Calculated properties

C8H12BClN4Se2Zn in P-1 by r²SCAN+rVV10 => E above hull 253 meV per atom, E_coh per atom 4.44 eV/atom, ρ_calc 2.26 g cm⁻³
CaPt5P2 in Immm by r2SCAN => Ca 3d partial density of states at the Fermi level per eV per Ca atom 0.20, Pt 5d partial density of states at the Fermi level per eV per Pt atom 0.55, P 3p partial density of states at the Fermi level per eV per P atom 0.45